Computed values

LiMg2GaTe4 [I-42m] was studied in r²SCAN+rVV10, where its unit-cell volume (Z = 2) equals 505.4 Å³ and its volume per atom equals 31.59 Å³. monoclinic TaVO5 [#6] was studied in PET-MAD-S 1.6 (machine-learned potential), where its unit-cell volume equals 87.15 Å³ and its number of formula units Z equals 1. Within r²SCAN, Mg10AlSi8AsP20 [I-4] is found to have a unit-cell volume (Z = 2) of 1690 Å³. tetragonal RbAuS2 [#127] was studied in SevenNet-l3i5 (machine-learned potential), where its unit-cell volume equals 219.2 Å³ and its number of atoms in the cell equals 8. monoclinic CoTeO4 [#14] was studied in r²SCAN, where its unit-cell volume (12 atoms) equals 133.4 Å³ and its volume per atom equals 11.12 Å³. InGa4AlN6 [P3m1] was studied in GGA-PBEsol, where its unit-cell volume (12 atoms) equals 142.3 Å³ and its volume per atom equals 11.86 Å³. Within r²SCAN, orthorhombic Ti2AgGa2Al3 [#47] is found to have a unit-cell volume of 125.0 Å³ and a number of atoms in the cell of 8. Sc2MoGa3 [R-3m] was studied in r²SCAN-L, where its unit-cell volume (hexagonal axes) equals 315.0 Å³, its number of atoms in the cell equals 18 and its volume per atom equals 17.50 Å³. orthorhombic ZrPtAu [#63] was studied in r²SCAN+rVV10, where its unit-cell volume (12 atoms) equals 214.3 Å³. NaCa2AsO [P4/mmm] was studied in GGA-PBEsol, where its unit-cell volume equals 95.70 Å³, its number of atoms in the cell equals 5 and its volume per atom equals 19.14 Å³. orthorhombic Rb2CuCl4 [#64] was studied in optB86b-vdW, where its unit-cell volume equals 774.5 Å³ and its number of atoms in the cell equals 28. Ca2SnHfO6 [P4mm] was studied in GGA-PBEsol, where its unit-cell volume (10 atoms) equals 135.0 Å³ and its volume per atom equals 13.50 Å³. Within DFT-LDA, NaLiTaNbO6 [R3] is found to have a unit-cell volume (hexagonal axes) of 344.1 Å³, a number of atoms in the cell of 30 and a volume per atom of 11.47 Å³. tetragonal AgCu2SbTe4 [#121] was studied in r²SCAN, where its unit-cell volume (16 atoms) equals 472.6 Å³ and its volume per atom equals 29.54 Å³. orthorhombic ZnSn2O5 [#63] was studied in GGA-PBE, where its unit-cell volume (32 atoms) equals 437.0 Å³. Within PET-OMAD-S (machine-learned potential), rhombohedral Al2B3P4Sb [#160] is found to have a unit-cell volume (hexagonal axes, 30 atoms) of 485.9 Å³ and a volume per atom of 16.20 Å³.